Crystal, Symmetry, Functional, Result
2H-AgInO2, P63/mmc, DFT (r2SCAN), average atomic basin volume of silver from Bader analysis 21.3 Å³; average atomic basin volume of indium from Bader analysis 11.7 Å³; average atomic basin volume of oxygen from Bader analysis 13.0 Å³
orthorhombic intermetallic Zr3Rh5, Cmcm, DFT (r2SCAN), average atomic basin volume of zirconium from Bader analysis 12.7 Å³; average atomic basin volume of rhodium from Bader analysis 18.7 Å³
orthorhombic VP4O12, Pbcn, r2SCAN+U, average atomic basin volume of vanadium from Bader analysis 6.8 Å³; average atomic basin volume of phosphorus from Bader analysis 2.9 Å³; average atomic basin volume of oxygen from Bader analysis 16.8 Å³
tetragonal intermetallic Ag5InSn, P4/mmm, DFT (r2SCAN), average atomic basin volume of silver from Bader analysis 20.0 Å³; average atomic basin volume of indium from Bader analysis 18.9 Å³; average atomic basin volume of tin from Bader analysis 22.7 Å³
monoclinic cerium gold iodide (CeAuI5), C2/c, r2SCAN+rVV10, average atomic basin volume of cerium from Bader analysis 20.0 Å³; average atomic basin volume of gold from Bader analysis 29.3 Å³; average atomic basin volume of iodine from Bader analysis 47.9 Å³
monoclinic rubidium barium iodide (Rb2Ba3I8), C2/m, r2SCAN+rVV10, average atomic basin volume of rubidium from Bader analysis 30.7 Å³; average atomic basin volume of barium from Bader analysis 29.7 Å³; average atomic basin volume of iodine from Bader analysis 60.5 Å³
tetragonal silver oxide (AgO), P42/mmc, DFT (r2SCAN), average atomic basin volume of silver from Bader analysis 17.2 Å³; average atomic basin volume of oxygen from Bader analysis 11.8 Å³
tetragonal intermetallic Ag15AuIn4, P4/mmm, DFT (r2SCAN), average atomic basin volume of silver from Bader analysis 18.0 Å³; average atomic basin volume of gold from Bader analysis 20.2 Å³; average atomic basin volume of indium from Bader analysis 18.4 Å³
AlPSe, C2/m, r2SCAN+rVV10, average atomic basin volume of aluminum from Bader analysis 6.2 Å³; average atomic basin volume of phosphorus from Bader analysis 28.5 Å³; average atomic basin volume of selenium from Bader analysis 36.5 Å³
rhombohedral SrY3(BO3)4, R32, DFT (r2SCAN), average atomic basin volume of strontium from Bader analysis 17.6 Å³; average atomic basin volume of yttrium from Bader analysis 12.7 Å³; average atomic basin volume of boron from Bader analysis 1.6 Å³; average atomic basin volume of oxygen from Bader analysis 16.4 Å³
CuTiTeO6, C2/c, r2SCAN+U, average atomic basin volume of copper from Bader analysis 10.2 Å³; average atomic basin volume of titanium from Bader analysis 6.8 Å³; average atomic basin volume of tellurium from Bader analysis 8.4 Å³; average atomic basin volume of oxygen from Bader analysis 12.7 Å³
tetragonal intermetallic La5Rh2In, I4/mcm, DFT (r2SCAN), average atomic basin volume of lanthanum from Bader analysis 26.9 Å³; average atomic basin volume of rhodium from Bader analysis 29.1 Å³; average atomic basin volume of indium from Bader analysis 42.5 Å³
triclinic Co(C4H6N8)(N3)2, P-1, r2SCAN+rVV10, average atomic basin volume of cobalt from Bader analysis 9.2 Å³; average atomic basin volume of carbon from Bader analysis 8.1 Å³; average atomic basin volume of nitrogen from Bader analysis 12.6 Å³; average atomic basin volume of hydrogen from Bader analysis 5.0 Å³
monoclinic K2SnI2Cl2, C2/m, r2SCAN+rVV10, average atomic basin volume of potassium from Bader analysis 22.3 Å³; average atomic basin volume of tin from Bader analysis 24.0 Å³; average atomic basin volume of iodine from Bader analysis 53.1 Å³; average atomic basin volume of chlorine from Bader analysis 36.7 Å³
orthorhombic niobium nickel arsenide (NbNiAs2), Pnma, DFT (r2SCAN), average atomic basin volume of niobium from Bader analysis 13.7 Å³; average atomic basin volume of nickel from Bader analysis 11.6 Å³; average atomic basin volume of arsenic from Bader analysis 18.2 Å³
Cd2SiTe4, I-42m, r2SCAN+rVV10, average atomic basin volume of cadmium from Bader analysis 24.2 Å³; average atomic basin volume of silicon from Bader analysis 16.4 Å³; average atomic basin volume of tellurium from Bader analysis 43.1 Å³